DFT results

1. Ag5 Ca4 Cu2 (space group P2/m, No. 10): r2SCAN meta-GGA stiffness coefficient c46 0.7 GPa
2. Nb1 O9 P3 (space group Cc, No. 9): r2SCAN meta-GGA stiffness coefficient c46 12.5 GPa
3. Bi1 F6 Mo1 (space group R-3, No. 148): r²SCAN+U stiffness coefficient c15 -3.9 GPa
4. Al1 Fe1 Pt1 Ti1 (space group F-43m, No. 216): r2SCAN meta-GGA stiffness coefficient c11 255 GPa, stiffness coefficient c12 140 GPa, stiffness coefficient c44 108 GPa
5. C12H14Cl4N2O2U (space group P-1, No. 2): r²SCAN+rVV10 stiffness coefficient c24 0.4 GPa, stiffness coefficient c25 -2.1 GPa, stiffness coefficient c26 3.1 GPa, stiffness coefficient c34 2.4 GPa, stiffness coefficient c35 -6.0 GPa, stiffness coefficient c36 1.4 GPa
6. F1 La1 O3 Se1 (space group P21/m, No. 11): r2SCAN meta-GGA (remark: elastically unstable) stiffness coefficient c11 132 GPa, stiffness coefficient c12 10.5 GPa, stiffness coefficient c13 13.6 GPa, stiffness coefficient c22 142 GPa, stiffness coefficient c23 23.8 GPa, stiffness coefficient c33 77.0 GPa
7. GdAlO3 perovskite (space group Pnma): r2SCAN meta-GGA stiffness coefficient c11 305 GPa, stiffness coefficient c12 125 GPa, stiffness coefficient c13 122 GPa, stiffness coefficient c22 346 GPa, stiffness coefficient c23 152 GPa, stiffness coefficient c33 396 GPa
8. Mo1 Te6 V2 (space group C2/m, No. 12): r²SCAN+rVV10 stiffness coefficient c11 44.5 GPa, stiffness coefficient c12 23.7 GPa, stiffness coefficient c13 17.4 GPa, stiffness coefficient c22 84.7 GPa, stiffness coefficient c23 12.4 GPa, stiffness coefficient c33 78.2 GPa